With DFT (r2SCAN), we obtain for CsTi24O6N21 [C2/m, #12] a unit cell volume (104 atoms) of 1138 Å³ and a volume per atom of 10.94 Å³. Calculations on KBaAs [P-62m, #189] with DFT (r2SCAN) yield a conventional cell volume of 315.0 Å³ and a number of formula units Z of 3. With DFT-PBE, we obtain for K2Ni12As7 [P-6, #174] a unit cell volume (21 atoms) of 301.8 Å³. Calculations on LaIn5 [Immm, #71] with DFT (r2SCAN) yield a unit cell volume (12 atoms) of 320.8 Å³. With DFT (r2SCAN), we obtain for Pd5Cu2Ga [Pbam] a unit-cell volume (16 atoms) of 223.4 Å³. With HSEsol, we obtain for Pb12Ti11TcO35F [Fmm2, #42] a unit cell volume of 3110 Å³ and a number of formula units Z of 4. Calculations on Ba3ScSn2O9 [P-3m1, #164] with DFT (r2SCAN) yield a cell volume of 215.4 Å³ and a number of formula units Z of 1. Calculations on CoPt2Al4 [R-3m, #166] with DFT (r2SCAN) yield a volume of the conventional unit cell (hexagonal axes) of 305.8 Å³ and a number of formula units Z of 3. With DFT-PBEsol, we obtain for CsSbH [C2/m, #12] a cell volume of 388.5 Å³, a number of atoms in the cell of 12 and a volume per atom of 32.37 Å³. With rev-vdW-DF2, we obtain for Ru4ZrGe3 [Im-3m] a volume of the conventional unit cell (Z = 2) of 236.7 Å³. Calculations on Ba2ZnO3 [Immm, #71] with DFT (LDA) yield a volume of the conventional unit cell (Z = 2) of 199.2 Å³. With PET-MAD-S 1.6 (machine-learned potential), we obtain for NaLiH4N2 [Fdd2, #43] a unit-cell volume of 592.9 Å³ and a number of formula units Z of 8. With MACE-MPA-0 (machine-learned potential), we obtain for TaNbW4 [P-3m1, #164] a volume of the unit cell of 100.1 Å³ and a number of formula units Z of 1. With r²SCAN+rVV10, we obtain for r-BN [R3m, #160] a unit cell volume (hexagonal axes) of 52.48 Å³ and a number of formula units Z of 3. With MACE-MPA-0 (machine-learned potential), we obtain for BaAuAl [Pnma] a volume of the unit cell of 354.9 Å³ and a number of atoms in the cell of 12. With PET-OMAD-S (machine-learned potential), we obtain for Na3LiB4C4 [P-6m2, #187] a volume of the unit cell (12 atoms) of 109.6 Å³ and a volume per atom of 9.137 Å³. Calculations on Ti13Al3H4 [Im-3m, #229] with DFT (r2SCAN) yield a volume of the conventional unit cell of 544.4 Å³, a number of formula units Z of 2 and a volume per atom of 13.61 Å³. Calculations on SiGe [P-6m2, #187] with GFN1-xTB (tight binding) yield a unit cell volume of 92.71 Å³, a number of formula units Z of 2 and a volume per atom of 23.18 Å³. Calculations on La4Ni2Al5 [P2/m, #10] with DFT (r2SCAN) yield a cell volume of 261.2 Å³, a number of formula units Z of 1 and a volume per atom of 23.75 Å³. Calculations on Zr4CuAl [P4/mmm, #123] with DFT-PBEsol yield a cell volume (6 atoms) of 115.9 Å³. With DFT-PBE, we obtain for Li2VO3 [Cc, #9] a volume of the unit cell of 203.8 Å³ and a number of formula units Z of 4. Calculations on CeGa [Cmcm, #63] with PET-OMat-S (machine-learned potential) yield a unit cell volume (Z = 4) of 205.1 Å³ and a volume per atom of 25.63 Å³. With hybrid DFT (HSE06), we obtain for SnGeSi6 [Pm, #6] a unit-cell volume of 175.9 Å³, a number of formula units Z of 1 and a volume per atom of 21.99 Å³. Calculations on TlUF6 [R-3] with LDA+U yield a unit cell volume (hexagonal axes, 24 atoms) of 371.6 Å³. Calculations on Sr3Cr2NbO9 [P-3m1, #164] with r²SCAN+U yield a conventional cell volume of 178.2 Å³ and a number of formula units Z of 1. Calculations on La2PtAgGe2 [P-6m2, #187] with PET-OMAD-S (machine-learned potential) yield a unit cell volume (Z = 1) of 134.7 Å³. Calculations on YMn2Ga4 [I4/mmm] with DFT-PBEsol yield a unit cell volume (14 atoms) of 214.1 Å³. With r²SCAN+rVV10, we obtain for MgCr2Te4 [Fd-3m] a unit cell volume (Z = 8) of 1550 Å³. Calculations on Mg2ZnCdSeTe3 [Pm] with MACE-MPA-0 (machine-learned potential) yield a unit-cell volume of 257.2 Å³ and a number of formula units Z of 1. Calculations on ReMn2GeC [P4/mmm, #123] with DFT (r2SCAN) yield a cell volume V of 63.80 Å³ and a number of formula units Z of 1. With DFT (r2SCAN), we obtain for Co2AsP [Pmc2_1, #26] a volume of the conventional unit cell of 98.32 Å³ and a number of formula units Z of 2. Calculations on MgCuBi [P4/nmm, #129] with DFT-PBEsol yield a volume of the unit cell (Z = 2) of 124.7 Å³.